Simulation summary

Fe6GeSb4Ta5 (R3m); DFT-r2SCAN; average volume per atom: 16.2 Å³/atom
S2SeTe3Zn6 (P1); DFT-PBEsol; average volume per atom: 23.8 Å³/atom
Cl6CrCs2In (Fm-3m); DFT-PBEsol (remark: not the ground state); ΔE_f: -1.51 eV atom⁻¹
InPdPtSc (F-43m), (111)-plane biaxial strain: -3.6%; DFT-HSE06; lowest optical-branch frequency at the BZ center (negative for an imaginary mode): 71.52 1/cm
Ba2Bi2Sr (P4/mbm); r²SCAN+rVV10; NN Sr–Bi separation: 3.48 Å; nearest-neighbour spacing d(Ba–Ba): 3.51 Å
ordered PtS0.5Se1.5 (Cm), external pressure of 4 GPa; rVV10; lowest optical-branch frequency at the BZ center (negative for an imaginary mode): 90.01 1/cm
AsInOSr (P6_3mc); r²SCAN + SOC; 900 K thermoelectric power (TEP) without doping: -408 uV/K
(132)-oriented HfSi6Ti2 surface (Cmcm); DFT-r2SCAN; work function: 4.33 eV
Nb2VAu2 (I4/mmm); DFT-r2SCAN; Fermi-level DOS including spin-orbit effects: 0.79 per eV per atom
ordered In0.375Ga0.625P (Cm), neutral In-on-Ga antisite defect (site 5 of 5), 48-site supercell, all Δμ = 0 relative to the elemental phases; PET-OMat-S (machine-learned potential); formation energy E_f: 0.32 eV
Y2O3 glass, Ni at an interstitial site, ⟨…⟩ over sites; DFT-HSE06 (remark: this method missed its lab check; a learned potential made the glass; only 2 of 5 sites gave a value); vertical (Franck–Condon) +2 → +3 transition level above the VBM: -0.34 eV; vertical CTL (+2 → +3) depth from the CBM: 5.65 eV; vertical (Franck–Condon) +1 → 0 transition level above the VBM: 5.03 eV
bixbyite In2O3 (Ia-3), Mo on the In site neighboring F at an interstitial site; DFT-HSE06 (remark: Mo_In–F_i(+2) is lower with its parts further apart; F_i can rearrange into a lower defect); binding energy E_b (isolated defects minus complex) for (Mo_In–F_i)^{••} formed from Mo_In^{•••} + F_i′: 1.18 eV